Computed values

NiRh2Cu6 (space group P-1, No. 2) was studied in r2SCAN, where its Ni 3d projected DOS at the Fermi level (states/eV per Ni atom) equals 0.85, its Rh 4d projected DOS at the Fermi level (states/eV per Rh atom) equals 1.25 and its Cu 3d projected DOS at the Fermi level (states/eV per Cu atom) equals 0.16.

Within r2SCAN, Mg3Hf2Zr2 (space group Cmmm, No. 65) is found to have an electron count per formula unit in the interstitial region of 0.13.

the NbAs2(20-1) (C2/m)/MgGeAs2(110) (I-42d) interface was studied in r²SCAN+rVV10, where its smallest cross-interface atomic separation equals 2.50 Å and its interface dipole equals 0.477 eV.

Mo2SbSe2 (space group P21/m, No. 11) was studied in r2SCAN, where its calculated Eg (with SOC) equals 0.00 eV.

CsAlSi (space group P4/nmm, No. 129) was studied in r²SCAN+rVV10, where its Al–Si nearest-neighbor distance equals 2.59 Å and its Cs–Si nearest-neighbor distance equals 3.52 Å.

Within rVV10, SnPb3F4Br4 (space group Cm, No. 8) (+1.6% uniaxial strain along [010], other dimensions held) is found to have a mean nearest-neighbour (NN) spacing of 2.588 Å, a shortest Sn nearest-neighbour distance of 2.202 Å and a first-shell Sn bond distance (max.) of 2.365 Å.

Within r²SCAN+rVV10, ZrInBi2 (space group P4/mmm, No. 123) is found to have a heat of formation of -0.2 eV per atom.

melt-quenched amorphous HfYZrON (26.4 at.% Hf, 7.5 at.% Y, 5.5 at.% Zr, 32.2 at.% O and 28.5 at.% N) was studied in r²SCAN+rVV10 (remark: a learned potential made the glass), where its harmonic lattice specific heat CV at 500 K equals 0.330 J/g·K and its harmonic lattice specific heat CV at 600 K equals 0.340 J/g·K.

Ru2TaSn (space group I4/mmm, No. 139) was studied in r2SCAN, where its lightness in the CIE L*a*b* color space equals 76, its a* equals -1, its b* value equals -6 and its CIELAB chroma C* equals 6.

CePaTi2O8 (space group I-4) was studied in r2SCAN, where its average volume per atom equals 13 Å^3/atom.

Hf2Rh3Ir3 (space group Pmmm, No. 47) was studied in r2SCAN, where its bare plasma frequency ωpl equals 5.72 eV, its vF,rms equals 5.27 ×10⁵ m/s, its ρλ equals 8.68 ×10⁻¹⁶ Ω m², its minimum plasma frequency equals 5.59 eV, its largest intraband plasma frequency equals 5.84 eV and its ρλ product along the best axis equals 8.44 ×10⁻¹⁶ Ω m².

Within HSE06, Si on La's site next to Si on La's site in hexagonal La2O3 (space group P-3m1) is found to have a total magnetic moment in charge state +3 of 1 μB, a total magnetic moment in charge state +2 of 0 μB and a total magnetic moment in charge state 0 of 0 μB.

Within r2SCAN, Mg3Au4Ga2 (space group C2/m, No. 12) is found to have an Au–Ga nearest-neighbor distance of 2.51 Å and a Mg–Au nearest-neighbor distance of 2.85 Å.

Pu2H2IBr3 (space group P3m1) was studied in r²SCAN+rVV10 shifted to the HSE06 gap, where its real part of the refractive index at 589 nm with the electric field perpendicular to c equals 2.16 and its n (E ∥ c, λ = 589 nm) equals 2.07.

Sr2V2O7 (space group P-1) was studied in r2SCAN, where its electronic dielectric constant equals 3.64, its ε_ion equals 9.89, its refractive index n equals 1.91, its birefringence equals 0.164, its sub-bandgap reflectance equals 0.098 and its electronic contribution to the polarizability equals 17.6 Å³ per formula unit.

MgHg3Te4 (space group P-43m, No. 215) was studied in r²SCAN+rVV10, where its E_hull equals 13 meV/atom, its cohesion energy equals 2.12 eV per atom, its mass per unit volume equals 6.86 g/cm^3 and its formation energy with SOC equals -0.375 eV per atom.

A vacant Al site in Ag2InAlSe4 (space group I-4, No. 82) was studied in r²SCAN+rVV10 with HSE06 band edges (remark: further charges may be stable), where its zero-phonon line (ZPL) for electron capture at q = 0 equals 0.91 eV.

Within r2SCAN, Sc3GaO (space group Pmmm, No. 47) is found to have a mass per unit volume of 4.363 g/cm^3, a mean nearest-neighbour (NN) spacing of 2.346 Å, an a-axis length of 3.296 Å, a b-axis length of 4.212 Å, a lattice parameter c of 6.047 Å and a minimum distance from Ga to any other atom of 3.024 Å.

Within r2SCAN, La3Mg2Pt3In (space group Amm2, No. 38) is found to have an EFG Vzz (Mg) of 1.10 ×10²¹ V/m², an EFG asymmetry (Mg) of 0.08, a magnitude of the Mg quadrupole coupling constant of 5.31 MHz, a frequency of the uppermost Mg NQR line of 1.59 MHz, an EFG Vzz (In) of -1.64 ×10²¹ V/m² and an EFG asymmetry (In) of 0.15.

Within r²SCAN shifted to the HSE06 gap, Ba2LaTaO6 (space group C2/m) is found to have a photon energy at which the direct absorption coefficient reaches 1 μm⁻¹ of 5.40 eV, a calculated absorption onset energy minus bandgap of 0.29 eV, a photon energy at which the direct absorption coefficient reaches 10 μm⁻¹ of 5.95 eV, a linear absorption coefficient (direct transitions, 589 nm) of 0.00 per μm and a limiting efficiency of a 0.5-micrometre-thick solar cell based on the direct absorption spectrum of 0.0 %.

Ni3Se2(10-11) (R32) deposited on SnO2(100) (P42/mnm), lattice match 2 was studied in r²SCAN+rVV10 with HSE06 band edges (remark: this method failed a lab check: a barrier's change between two metals on one substrate), where its Schottky barrier Φn equals -0.208 eV and its Schottky barrier Φp equals 3.06 eV.

Within r²SCAN+rVV10, the TiN(001)–SrVO3(110) (cubic perovskite type) interface is found to have an interfacial separation of 1.96 Å.

Within r²SCAN+rVV10 with HSE06 band edges, a vacant Sn site in Rb2Hg2SnTe4 (space group C2/m, No. 12) (in the growth that favours it most) (remark: further charges may be stable) is found to have a ΔEf(q = -1) with the Fermi energy at the VBM of 0.57 eV and a ΔEf(q = -2) with the Fermi energy at the VBM of 0.66 eV.

MgPt6Cu (space group Fm-3m) was studied in r2SCAN, where its σ_abs/V for a small spherical nanoparticle in water at λ = 400–700 nm equals 15 μm²/μm³ and its σ_abs/V for a small spherical nanoparticle in water at λ = 700–1350 nm equals 2.6 μm²/μm³.

In experiments on MnCo2Ge (Fm-3m), the ordered moment is 3.61 μB (for Mn, spin moment, neutron scattering). Within r2SCAN, MnCo2Ge (space group Fm-3m) is found to have a density of states N(E) averaged over approximately EF ± 0.4 eV of 0.376 states/eV per atom, a degree of spin polarisation around EF of 59.61 % and a max. atomic spin moment ms of 3.152 μB.

Within r2SCAN, La3CuZn3 (space group Imm2) is found to have a bare plasma frequency ωpl of 2.97 eV, a vF,rms of 2.98 ×10⁵ m/s, a ρλ of 18.6 ×10⁻¹⁶ Ω m², a minimum plasma frequency of 2.55 eV, a largest intraband plasma frequency of 3.29 eV and a ρλ product along the best axis of 16.1 ×10⁻¹⁶ Ω m².

Within r2SCAN, LaAu4Ga3 (space group P4/mmm, No. 123) (remark: metallic, and in good metals electrons carry most of the heat) is found to have a bulk/shear modulus ratio of 4.22, a longitudinal speed of sound of 3.35 km s⁻¹, a shear sound velocity of 1.42 km s⁻¹, an average acoustic velocity of 1.61 km s⁻¹, a Debye temperature of 176 K and a minimum lattice thermal conductivity κ_min of 0.47 W/(m·K).

PdCrSnO6 (space group P42nm, No. 102) was studied in r2SCAN, where its average spin moment per Cr atom including induced moments equals 2 μB.

Within HSE06, Na4GeSe4·14H2O (space group C2, No. 5) is found to have a calculated smallest valence-to-conduction band separation at the same k-point of 3.46 eV and a calculated Eg (with SOC) of 3.38 eV.

Within r2SCAN, ZrAuGa (space group P-6m2) is found to have a resistivity ρ at 300 K of 55 μΩ·cm.

Within HSE06, a vanadium atom occupying a Si site in melt-quenched amorphous Si3N4 (mean over sites) (remark: this method missed its lab check in oxides; a learned potential made the glass; only 1 of 6 sites gave a value) is found to have a vertical (Franck–Condon) -1 → -2 transition level above the VBM of 4.26 eV and an energy separation from the vertical -1 → -2 level up to the conduction band edge of -0.35 eV.

Within r²SCAN+rVV10, Ca3TeSe2 (space group Immm, No. 71) is found to have a heat of formation of -2.2 eV per atom.